FePt2Ni (P4/mmm) by WC → volume of the conventional unit cell 52.99 Å³, number of formula units Z 1
NdYAl2O6 (P21/m, monoclinic) by r2SCAN → volume of the conventional unit cell (Z = 2) 208.4 Å³, volume per atom 10.42 Å³